H6LiNa2Rh (#164) was studied in DFT (LDA), where its lowest optical phonon at the zone centre (negative if imaginary) equals 139.2 cm⁻¹. CdHg3SSe2Te (#38) was studied in DFT-r2SCAN, where its lowest optical phonon at the zone centre (negative if imaginary) equals 16.45 cm⁻¹. Within DFT-r2SCAN, Ba2Bi2O2Te3 (#12) (constrained to the Ba2Bi2O2Se3 lattice) is found to have a lowest optical phonon at the zone centre (negative if imaginary) of 59.60 cm⁻¹, a mean electronic relative permittivity of 11.13 and a long-wavelength refractive index (mean over directions) of 3.336. Within SevenNet-0+D3(BJ) (machine-learned potential), CaHfO7Si2 (#5) is found to have a lowest optical phonon at the zone centre (negative if imaginary) of 64.30 cm⁻¹. Within DFT-PBEsol, CuRh2Zn (#119) is found to have a lowest optical phonon at the zone centre (negative if imaginary) of 144.2 cm⁻¹. Within DFT-HSE06, Pd8B3C (P422) is found to have a lowest optical phonon at the zone centre (negative if imaginary) of -195.8 cm⁻¹. Within GFN1-xTB (tight binding), lead diselenide (#140) (pressure: 1.5 GPa) is found to have a lowest optical phonon at the zone centre (negative if imaginary) of 32.55 cm⁻¹. Pt3Rh (#221) was studied in DFT-PBEsol, where its lowest optical phonon at the zone centre (negative if imaginary) equals 132.1 cm⁻¹, its electron-phonon coupling constant λ equals 0.484 and its electrons' mean free path at 300 K equals 5.161 nm. zinc aluminum selenide (#111) was studied in DFT-r2SCAN, where its lowest optical phonon at the zone centre (negative if imaginary) equals 87.41 cm⁻¹, its mean electronic relative permittivity equals 5.690, its long-wavelength refractive index (mean over directions) equals 2.385 and its birefringence (extraordinary less ordinary index) equals 0.003. Within DFT-PBEsol, Ag5Sn (#65) is found to have a lowest optical phonon at the zone centre (negative if imaginary) of 81.71 cm⁻¹. BPtRh2Sc (#123) was studied in DFT-PBEsol, where its lowest optical phonon at the zone centre (negative if imaginary) equals 88.66 cm⁻¹. CCuNSe (#160) was studied in DFT-r2SCAN, where its lowest optical phonon at the zone centre (negative if imaginary) equals 111.8 cm⁻¹, its mean lattice thermal conductivity at 300 K equals 2.638 W/(m K), its lattice thermal conductivity across the c axis at 300 K equals 1.927 W/(m K), its lattice thermal conductivity along the c axis at 300 K equals 4.060 W/(m K) and its mean lattice thermal conductivity at 300 K with a single isotope of each element equals 2.643 W/(m K). Within DFT-HSE06, In2PdNi (P4/mmm) (+6.75% shear strain between [001] and [100]) is found to have a lowest optical phonon at the zone centre (negative if imaginary) of 53.83 cm⁻¹. HfW (#227) was studied in HISS, where its lowest optical phonon at the zone centre (negative if imaginary) equals 107.0 cm⁻¹. Within DFT-PBEsol, LiNi4Sb (#216) is found to have a lowest optical phonon at the zone centre (negative if imaginary) of -26.81 cm⁻¹. Within DFT-r2SCAN, Ag2InBSe4 (I-4) is found to have a lowest optical phonon at the zone centre (negative if imaginary) of 18.65 cm⁻¹. C24H10F24N10Rh2 (#2) (pressure: 0.5 GPa) was studied in rVV10, where its lowest optical phonon at the zone centre (negative if imaginary) equals 18.69 cm⁻¹. Measurements on unstrained ZnS (phase not stated) find an electronic permittivity of 5.1 and a refractive index of 2.4 (Ag-activated). Within DFT-r2SCAN, 10H-ZnS (P63mc) (-0.75% biaxial strain in the (11-20) plane) is found to have a lowest optical phonon at the zone centre (negative if imaginary) of 27.56 cm⁻¹, a mean electronic relative permittivity of 5.425 and a long-wavelength refractive index (mean over directions) of 2.329. ordered Sn0.6Si0.3Ge0.1 (#160) (pressure: 4.5 GPa) was studied in PET-OMAD-S (machine-learned potential), where its lowest optical phonon at the zone centre (negative if imaginary) equals 14.47 cm⁻¹. Within DFT-r2SCAN, AlMo5 (#65) is found to have a lowest optical phonon at the zone centre (negative if imaginary) of 138.2 cm⁻¹. Within DFT-r2SCAN, HgMgO3Zn (#10) is found to have a lowest optical phonon at the zone centre (negative if imaginary) of 67.58 cm⁻¹, a mean electronic relative permittivity of 5.544 and a long-wavelength refractive index (mean over directions) of 2.355. GeTa (#109) was studied in DFT-HSE06, where its lowest optical phonon at the zone centre (negative if imaginary) equals 87.91 cm⁻¹. In experiments on ThO2 (Fm-3m), the thermal conductivity is 0.126 W/(cm K), or 12.6 W/(m K) (ceramic, 342.1 K, hot pressed, bulk density 9.58 g/cm3, platinum alloy glaze). Within DFT-r2SCAN, thorium dioxide (#225) is found to have a lowest optical phonon at the zone centre (negative if imaginary) of 272.7 cm⁻¹, a mean lattice thermal conductivity at 300 K of 15.62 W/(m K) and a mean lattice thermal conductivity at 300 K with a single isotope of each element of 15.63 W/(m K). Within DFT-PBEsol, CoFe4IrSi2 (#115) is found to have a lowest optical phonon at the zone centre (negative if imaginary) of 115.0 cm⁻¹. Within DFT-HSE06, IrSi2Ti2 (#71) is found to have a lowest optical phonon at the zone centre (negative if imaginary) of 134.0 cm⁻¹. Sc3N2 (P-3m1) (+1.5% biaxial strain in the (0001) plane) was studied in DFT-PBEsol, where its lowest optical phonon at the zone centre (negative if imaginary) equals 150.8 cm⁻¹. Within PBEsol+D3, CsInO2 (#166) is found to have a lowest optical phonon at the zone centre (negative if imaginary) of 60.05 cm⁻¹. Within DFT-PBEsol, NiSn (P63/mmc) (-0.75% uniaxial strain along [0001]) is found to have a lowest optical phonon at the zone centre (negative if imaginary) of 138.9 cm⁻¹. Within PET-OMat-S (machine-learned potential), Mo4N4Ta (#87) is found to have a lowest optical phonon at the zone centre (negative if imaginary) of -69.31 cm⁻¹. CaLaSi2 (#38) was studied in HSE12, where its lowest optical phonon at the zone centre (negative if imaginary) equals 149.1 cm⁻¹. AuNb (#123) was studied in DFT-PBEsol, where its lowest optical phonon at the zone centre (negative if imaginary) equals 133.6 cm⁻¹. Within DFT-PBEsol, CaZnOS (P63mc) (+0.75% uniaxial strain along [11-20]) is found to have a lowest optical phonon at the zone centre (negative if imaginary) of 67.44 cm⁻¹, a mean electronic relative permittivity of 4.943 and a long-wavelength refractive index (mean over directions) of 2.223.